Ca2RhGe (Amm2) was studied in r2SCAN meta-GGA, where its CIELAB lightness L* equals 80, its CIE 1976 a* coordinate equals -1, its CIE 1976 b* coordinate equals 5 and its C* equals 5.

Ga₄HfNi₂Sc (Amm2) was studied in r2SCAN meta-GGA, where its CIELAB lightness L* equals 76, its CIE 1976 a* coordinate equals 3, its CIE 1976 b* coordinate equals 4 and its C* equals 5.

AgMn₇O₁₂ (Im3̄) was studied in r²SCAN+U, where its CIELAB lightness L* equals 51, its CIE 1976 a* coordinate equals 6, its CIE 1976 b* coordinate equals -3 and its C* equals 7.

Ag₁₂Pd₅Sr₂ (R3̄m) was studied in r2SCAN meta-GGA, where its CIELAB lightness L* equals 79, its CIE 1976 a* coordinate equals 2, its CIE 1976 b* coordinate equals 8 and its C* equals 8.

Within r2SCAN meta-GGA, In₄Rh₂Y₃ (P6̄) is found to have a CIELAB lightness L* of 77, a CIE 1976 a* coordinate of -1, a CIE 1976 b* coordinate of 3 and a C* of 3.

Within r2SCAN meta-GGA, Au₂Ca₈Pt (C2/m) is found to have a CIELAB lightness L* of 85, a CIE 1976 a* coordinate of 0.00, a CIE 1976 b* coordinate of 3 and a C* of 3.

AlGaLa₄Zn₂ (R3̄m) was studied in r2SCAN meta-GGA, where its CIELAB lightness L* equals 82, its CIE 1976 a* coordinate equals -3, its CIE 1976 b* coordinate equals -2 and its C* equals 4.

Within r2SCAN meta-GGA, As₂SrZn (Pnma) is found to have a CIELAB lightness L* of 67, a CIE 1976 a* coordinate of 0.00, a CIE 1976 b* coordinate of -5 and a C* of 5.

HgZnF6 (P-1) was studied in r2SCAN meta-GGA, where its CIELAB lightness L* equals 57, its CIE 1976 a* coordinate equals -4, its CIE 1976 b* coordinate equals 23 and its C* equals 24.

Within r2SCAN meta-GGA, CuTaTe₂ (P2₁/m) is found to have a CIELAB lightness L* of 68, a CIE 1976 a* coordinate of -1, a CIE 1976 b* coordinate of -4 and a C* of 4.

Within r2SCAN meta-GGA, IrNiW₂ (Pmmm) is found to have a CIELAB lightness L* of 82, a CIE 1976 a* coordinate of 0.00, a CIE 1976 b* coordinate of 3 and a C* of 3.

Au₃Pd₁₂Sn (P4/mmm) was studied in r2SCAN meta-GGA, where its CIELAB lightness L* equals 83, its CIE 1976 a* coordinate equals 0.00, its CIE 1976 b* coordinate equals 5 and its C* equals 5.

half-Heusler MnPdSb (F-43m) was studied in r2SCAN meta-GGA, where its CIELAB lightness L* equals 63, its CIE 1976 a* coordinate equals -1, its CIE 1976 b* coordinate equals -9 and its C* equals 9.

RhSr (P6₃/mmc) was studied in r2SCAN meta-GGA, where its CIELAB lightness L* equals 76, its CIE 1976 a* coordinate equals 1, its CIE 1976 b* coordinate equals -3 and its C* equals 4.

Ba4CaLa3Te8 (R-3m) was studied in r²SCAN+rVV10, where its CIELAB lightness L* equals 44, its CIE 1976 a* coordinate equals 0.00, its CIE 1976 b* coordinate equals -17 and its C* equals 17.

Within r2SCAN meta-GGA, GaIn₄Mg (Pmmm) is found to have a CIELAB lightness L* of 95, a CIE 1976 a* coordinate of 0.00, a CIE 1976 b* coordinate of 0.00 and a C* of 0.00.

Within r2SCAN meta-GGA, CdCeSn₂ (P4/mmm) is found to have a CIELAB lightness L* of 84, a CIE 1976 b* coordinate of 5 and a C* of 5.

CoRuSi₂Y (I4̄m2) was studied in r2SCAN meta-GGA, where its CIELAB lightness L* equals 73, its CIE 1976 a* coordinate equals 3, its CIE 1976 b* coordinate equals 4 and its C* equals 6.

Within r2SCAN meta-GGA, Cu₆GeS₈Ti (F4̄3m) is found to have a CIELAB lightness L* of 60, a CIE 1976 a* coordinate of 0.00, a CIE 1976 b* coordinate of -9 and a C* of 9.

Within r2SCAN meta-GGA, BaCaMg₂Sn₂ (P3̄m1) is found to have a CIELAB lightness L* of 76, a CIE 1976 a* coordinate of 0.00, a CIE 1976 b* coordinate of 1 and a C* of 1.

Within r2SCAN meta-GGA, Zr4GaAsN2 (P-6m2) is found to have a CIELAB lightness L* of 77, a CIE 1976 a* coordinate of 3, a CIE 1976 b* coordinate of -4 and a C* of 4.

Within r2SCAN meta-GGA, marcasite-type N₂Ru is found to have a CIELAB lightness L* of 79, a CIE 1976 a* coordinate of 2, a CIE 1976 b* coordinate of 9 and a C* of 9.

Hf₃MgN₈Zr₄ (R3̄m) was studied in r2SCAN meta-GGA, where its CIELAB lightness L* equals 92, its CIE 1976 a* coordinate equals -11, its CIE 1976 b* coordinate equals 38 and its C* equals 39.

Within r2SCAN meta-GGA, Pt₃Sr₂Zn₄ (Cmce) is found to have a CIELAB lightness L* of 78, a CIE 1976 a* coordinate of 3, a CIE 1976 b* coordinate of 0.00 and a C* of 3.